DFT results

compound; space group; method; result; experiment
Pb6Mg2Ge11O30; No. 143; a learned potential, quasi-harmonic to first order, on a structure that the potential relaxed and DFT didn't; "mean linear thermal expansion at 300 K by a learned potential 6.1 10⁻⁶/K; mean linear thermal expansion from 300 to 1000 K by a learned potential 6.7 10⁻⁶/K; mean Grüneisen parameter at 300 K by a learned potential 0.22; thermal pressure coefficient at 300 K by a learned potential 0.51 MPa/K; thermal expansion along a at 300 K by a learned potential 5.7 10⁻⁶/K; thermal expansion along b at 300 K by a learned potential 5.7 10⁻⁶/K"; -
La2SmNb3O12; I41/amd; a learned potential, quasi-harmonic to first order, on a structure that the potential relaxed and DFT didn't; "mean linear thermal expansion at 300 K by a learned potential 1.9 10⁻⁶/K; mean linear thermal expansion from 300 to 1000 K by a learned potential 2.7 10⁻⁶/K; mean Grüneisen parameter at 300 K by a learned potential 0.34; thermal pressure coefficient at 300 K by a learned potential 0.69 MPa/K; thermal expansion along a at 300 K by a learned potential -1.6 10⁻⁶/K; thermal expansion along b at 300 K by a learned potential -1.6 10⁻⁶/K"; -
Co8Al3B6; No. 65; a learned potential, quasi-harmonic to first order, on a structure that the potential relaxed and DFT didn't; "mean linear thermal expansion at 300 K by a learned potential 8.9 10⁻⁶/K; mean linear thermal expansion from 300 to 1000 K by a learned potential 10.4 10⁻⁶/K; mean Grüneisen parameter at 300 K by a learned potential 1.64; thermal pressure coefficient at 300 K by a learned potential 5.77 MPa/K; thermal expansion along a at 300 K by a learned potential 2.2 10⁻⁶/K; thermal expansion along b at 300 K by a learned potential 16.9 10⁻⁶/K"; -
LiLa3Sb2Te2; No. 123; a learned potential, quasi-harmonic to first order, on a structure that the potential relaxed and DFT didn't; "mean linear thermal expansion at 300 K by a learned potential 11.4 10⁻⁶/K; mean linear thermal expansion from 300 to 1000 K by a learned potential 11.6 10⁻⁶/K; mean Grüneisen parameter at 300 K by a learned potential 1.47; thermal pressure coefficient at 300 K by a learned potential 1.80 MPa/K; thermal expansion along a at 300 K by a learned potential 10.8 10⁻⁶/K; thermal expansion along b at 300 K by a learned potential 10.8 10⁻⁶/K"; -
Ca3Zn4Ga7; No. 71; a learned potential, quasi-harmonic to first order, on a structure that the potential relaxed and DFT didn't; "mean linear thermal expansion at 300 K by a learned potential 22.8 10⁻⁶/K; mean Grüneisen parameter at 300 K by a learned potential 1.79; thermal pressure coefficient at 300 K by a learned potential 3.71 MPa/K; thermal expansion along a at 300 K by a learned potential 21.5 10⁻⁶/K; thermal expansion along b at 300 K by a learned potential 22.1 10⁻⁶/K; thermal expansion along c at 300 K by a learned potential 24.8 10⁻⁶/K"; -
SrS3; No. 113; PET-OMAD, quasi-harmonic to first order (on a structure that the potential relaxed and DFT didn't); "mean linear thermal expansion at 300 K by a learned potential 23.0 10⁻⁶/K; mean Grüneisen parameter at 300 K by a learned potential 1.71; thermal expansion along a at 300 K by a learned potential 21.5 10⁻⁶/K; thermal expansion along b at 300 K by a learned potential 21.5 10⁻⁶/K; thermal expansion along c at 300 K by a learned potential 25.9 10⁻⁶/K"; -
LiMgGa4; No. 187; PET-OMAD, quasi-harmonic to first order (on a structure that the potential relaxed and DFT didn't); "mean linear thermal expansion at 300 K by a learned potential 27.7 10⁻⁶/K; thermal expansion along a at 300 K by a learned potential 16.3 10⁻⁶/K; thermal expansion along b at 300 K by a learned potential 16.3 10⁻⁶/K; thermal expansion along c at 300 K by a learned potential 50.6 10⁻⁶/K"; -
TcAlSi; No. 129; PET-OMAD, quasi-harmonic to first order (on a structure that the potential relaxed and DFT didn't); "mean linear thermal expansion at 300 K by a learned potential 8.1 10⁻⁶/K; mean linear thermal expansion from 300 to 1000 K by a learned potential 9.0 10⁻⁶/K; mean Grüneisen parameter at 300 K by a learned potential 1.62; thermal expansion along a at 300 K by a learned potential 7.1 10⁻⁶/K; thermal expansion along b at 300 K by a learned potential 7.1 10⁻⁶/K; thermal expansion along c at 300 K by a learned potential 10.0 10⁻⁶/K"; -
LiPdSn; No. 63; a learned potential, quasi-harmonic to first order, on a structure that the potential relaxed and DFT didn't; "mean linear thermal expansion at 300 K by a learned potential 16.4 10⁻⁶/K; mean Grüneisen parameter at 300 K by a learned potential 1.84; thermal pressure coefficient at 300 K by a learned potential 4.20 MPa/K; thermal expansion along a at 300 K by a learned potential 28.4 10⁻⁶/K; thermal expansion along b at 300 K by a learned potential -1.5 10⁻⁶/K; thermal expansion along c at 300 K by a learned potential 22.4 10⁻⁶/K"; -
Ca2Pt2In; No. 127; PET-OMAD, quasi-harmonic to first order (on a structure that the potential relaxed and DFT didn't); "mean linear thermal expansion at 300 K by a learned potential 13.6 10⁻⁶/K; thermal expansion along a at 300 K by a learned potential 6.8 10⁻⁶/K; thermal expansion along b at 300 K by a learned potential 6.8 10⁻⁶/K; thermal expansion along c at 300 K by a learned potential 27.0 10⁻⁶/K"; -
Li2CrO3; No. 70; a learned potential, quasi-harmonic to first order, on a structure that the potential relaxed and DFT didn't; "mean linear thermal expansion at 300 K by a learned potential 15.7 10⁻⁶/K; mean Grüneisen parameter at 300 K by a learned potential 1.55; thermal pressure coefficient at 300 K by a learned potential 5.66 MPa/K; thermal expansion along a at 300 K by a learned potential 11.0 10⁻⁶/K; thermal expansion along b at 300 K by a learned potential 23.9 10⁻⁶/K; thermal expansion along c at 300 K by a learned potential 12.3 10⁻⁶/K"; -
Nb5Co3B10; No. 12; a learned potential, quasi-harmonic to first order, on a structure that the potential relaxed and DFT didn't; "mean linear thermal expansion at 300 K by a learned potential 5.6 10⁻⁶/K; mean linear thermal expansion from 300 to 1000 K by a learned potential 7.1 10⁻⁶/K; mean Grüneisen parameter at 300 K by a learned potential 1.57; thermal pressure coefficient at 300 K by a learned potential 4.75 MPa/K"; -
Rh3Sn7; No. 229; a learned potential, quasi-harmonic to first order, on a structure that the potential relaxed and DFT didn't; "mean linear thermal expansion at 300 K by a learned potential 11.8 10⁻⁶/K; mean linear thermal expansion from 300 to 1000 K by a learned potential 12.2 10⁻⁶/K; mean Grüneisen parameter at 300 K by a learned potential 2.09; thermal pressure coefficient at 300 K by a learned potential 4.09 MPa/K; thermal expansion along a at 300 K by a learned potential 11.8 10⁻⁶/K; thermal expansion along b at 300 K by a learned potential 11.8 10⁻⁶/K"; -
Cu2Se; No. 96; a learned potential, quasi-harmonic to first order, on a structure that the potential relaxed and DFT didn't; "mean linear thermal expansion at 300 K by a learned potential 23.2 10⁻⁶/K; mean Grüneisen parameter at 300 K by a learned potential 2.28; thermal pressure coefficient at 300 K by a learned potential 5.49 MPa/K; thermal expansion along a at 300 K by a learned potential -7.7 10⁻⁶/K; thermal expansion along b at 300 K by a learned potential -7.7 10⁻⁶/K; thermal expansion along c at 300 K by a learned potential 84.8 10⁻⁶/K"; Cu2Se (berzelianite, Fm-3m): linear thermal expansion coefficient = 14 10⁻⁶/K (298 K)
GdCo4B4; No. 86; a learned potential, quasi-harmonic to first order, on a structure that the potential relaxed and DFT didn't; "mean linear thermal expansion at 300 K by a learned potential 7.0 10⁻⁶/K; mean linear thermal expansion from 300 to 1000 K by a learned potential 8.5 10⁻⁶/K; mean Grüneisen parameter at 300 K by a learned potential 1.43; thermal pressure coefficient at 300 K by a learned potential 4.39 MPa/K; thermal expansion along a at 300 K by a learned potential 7.7 10⁻⁶/K; thermal expansion along b at 300 K by a learned potential 7.7 10⁻⁶/K"; -
LiCrF4; No. 65; a learned potential, quasi-harmonic to first order, on a structure that the potential relaxed and DFT didn't; "mean linear thermal expansion at 300 K by a learned potential 24.2 10⁻⁶/K; mean Grüneisen parameter at 300 K by a learned potential 1.16; thermal pressure coefficient at 300 K by a learned potential 3.63 MPa/K; thermal expansion along a at 300 K by a learned potential 8.0 10⁻⁶/K; thermal expansion along b at 300 K by a learned potential 58.4 10⁻⁶/K; thermal expansion along c at 300 K by a learned potential 6.2 10⁻⁶/K"; -
TiNb2Ge2; P4/mbm; a learned potential, quasi-harmonic to first order, on a structure that the potential relaxed and DFT didn't; "mean linear thermal expansion at 300 K by a learned potential 7.3 10⁻⁶/K; mean linear thermal expansion from 300 to 1000 K by a learned potential 7.8 10⁻⁶/K; mean Grüneisen parameter at 300 K by a learned potential 1.63; thermal pressure coefficient at 300 K by a learned potential 3.78 MPa/K; thermal expansion along a at 300 K by a learned potential 7.5 10⁻⁶/K; thermal expansion along b at 300 K by a learned potential 7.5 10⁻⁶/K"; -
HoHg; No. 221; a learned potential, quasi-harmonic to first order, on a structure that the potential relaxed and DFT didn't; "mean linear thermal expansion at 300 K by a learned potential 12.1 10⁻⁶/K; mean linear thermal expansion from 300 to 1000 K by a learned potential 12.2 10⁻⁶/K; mean Grüneisen parameter at 300 K by a learned potential 1.63; thermal pressure coefficient at 300 K by a learned potential 2.75 MPa/K; thermal expansion along a at 300 K by a learned potential 12.1 10⁻⁶/K; thermal expansion along b at 300 K by a learned potential 12.1 10⁻⁶/K"; -
ZnGeAs2; No. 122; a learned potential, quasi-harmonic to first order, on a structure that the potential relaxed and DFT didn't; "mean linear thermal expansion at 300 K by a learned potential 6.6 10⁻⁶/K; mean linear thermal expansion from 300 to 1000 K by a learned potential 7.1 10⁻⁶/K; mean Grüneisen parameter at 300 K by a learned potential 0.83; thermal pressure coefficient at 300 K by a learned potential 1.42 MPa/K; thermal expansion along a at 300 K by a learned potential 7.4 10⁻⁶/K; thermal expansion along b at 300 K by a learned potential 7.4 10⁻⁶/K"; -
m-LiMnO2; -; a learned potential, quasi-harmonic to first order, on a structure that the potential relaxed and DFT didn't; "mean linear thermal expansion at 300 K by a learned potential 21.9 10⁻⁶/K; mean Grüneisen parameter at 300 K by a learned potential 1.88; thermal pressure coefficient at 300 K by a learned potential 6.50 MPa/K"; -
Li2CoCrO4; No. 10; a learned potential, quasi-harmonic to first order, on a structure that the potential relaxed and DFT didn't; "mean linear thermal expansion at 300 K by a learned potential 11.9 10⁻⁶/K; mean linear thermal expansion from 300 to 1000 K by a learned potential 14.5 10⁻⁶/K; mean Grüneisen parameter at 300 K by a learned potential 1.43; thermal pressure coefficient at 300 K by a learned potential 5.09 MPa/K"; -
Lu2Ni3B6; Cmmm; PET-OMat, quasi-harmonic to first order, on a structure that the potential relaxed and DFT didn't; "mean linear thermal expansion at 300 K by a learned potential 7.5 10⁻⁶/K; mean linear thermal expansion from 300 to 1000 K by a learned potential 9.0 10⁻⁶/K; mean Grüneisen parameter at 300 K by a learned potential 1.43; thermal pressure coefficient at 300 K by a learned potential 4.28 MPa/K; thermal expansion along a at 300 K by a learned potential 4.6 10⁻⁶/K; thermal expansion along b at 300 K by a learned potential 3.8 10⁻⁶/K"; -
LuNiAs; No. 189; a learned potential, quasi-harmonic to first order, on a structure that the potential relaxed and DFT didn't; "mean linear thermal expansion at 300 K by a learned potential 14.3 10⁻⁶/K; mean linear thermal expansion from 300 to 1000 K by a learned potential 14.8 10⁻⁶/K; mean Grüneisen parameter at 300 K by a learned potential 2.20; thermal pressure coefficient at 300 K by a learned potential 5.28 MPa/K; thermal expansion along a at 300 K by a learned potential 16.6 10⁻⁶/K; thermal expansion along b at 300 K by a learned potential 16.6 10⁻⁶/K"; -
Li4HgP2; R3m; a learned potential, quasi-harmonic to first order, on a structure that the potential relaxed and DFT didn't; "mean linear thermal expansion at 300 K by a learned potential 26.8 10⁻⁶/K; mean Grüneisen parameter at 300 K by a learned potential 1.73; thermal pressure coefficient at 300 K by a learned potential 4.05 MPa/K; thermal expansion along a at 300 K by a learned potential 26.8 10⁻⁶/K; thermal expansion along b at 300 K by a learned potential 26.8 10⁻⁶/K; thermal expansion along c at 300 K by a learned potential 26.7 10⁻⁶/K"; -